Calculated properties

[r²SCAN] Ca2PtZn6 (P-3m1): convex hull distance ΔE_hull = 39 meV atom⁻¹, cohesive energy per atom = 2.50 eV/atom, D(E_F) = 0.37 per eV per atom, band value of the electronic specific heat coefficient = 7.92 mJ/(mol K²), D_calc = 6.89 g/cm3, E_form (SOC) = -0.419 eV/atom
[r²SCAN] Y3Ir2PdIn2Sn (Amm2): convex hull distance ΔE_hull = 8 meV atom⁻¹, cohesive energy per atom = 5.18 eV/atom, D(E_F) = 0.70 per eV per atom, band value of the electronic specific heat coefficient = 14.85 mJ/(mol K²), D_calc = 9.59 g/cm3, E_form (SOC) = -0.862 eV/atom
[r²SCAN] Ta2WCr (Fm-3m): convex hull distance ΔE_hull = 89 meV atom⁻¹, cohesive energy per atom = 6.81 eV/atom, D(E_F) = 0.88 per eV per atom, band value of the electronic specific heat coefficient = 8.32 mJ/(mol K²), D_calc = 15.49 g/cm3, E_form (SOC) = 0.029 eV/atom
[r²SCAN] CaRuRhSi2 (I-4m2): convex hull distance ΔE_hull = 0.0 meV atom⁻¹, cohesive energy per atom = 5.56 eV/atom, D(E_F) = 0.47 per eV per atom, band value of the electronic specific heat coefficient = 5.50 mJ/(mol K²), D_calc = 5.96 g/cm3
[r²SCAN] CuPdAsSe2 (Cmc2_1): convex hull distance ΔE_hull = 0.0 meV atom⁻¹, cohesive energy per atom = 3.50 eV/atom, D(E_F) = 0.35 per eV per atom, band value of the electronic specific heat coefficient = 4.15 mJ/(mol K²), D_calc = 6.81 g/cm3
[r²SCAN] La4AlGe3 (Pmm2): convex hull distance ΔE_hull = 64 meV atom⁻¹, cohesive energy per atom = 4.71 eV/atom, D(E_F) = 0.53 per eV per atom, band value of the electronic specific heat coefficient = 10.00 mJ/(mol K²), D_calc = 6.01 g/cm3
[r²SCAN] MnPtAuZn (P4mm): convex hull distance ΔE_hull = 8 meV atom⁻¹, cohesive energy per atom = 3.94 eV/atom, D(E_F) = 0.27 per eV per atom, band value of the electronic specific heat coefficient = 2.52 mJ/(mol K²), D_calc = 14.02 g/cm3, E_form (SOC) = -0.482 eV/atom
[r²SCAN] La4Ga2O (I4/mmm): convex hull distance ΔE_hull = 71 meV atom⁻¹, cohesive energy per atom = 4.69 eV/atom, D(E_F) = 0.58 per eV per atom, band value of the electronic specific heat coefficient = 9.66 mJ/(mol K²), D_calc = 6.06 g/cm3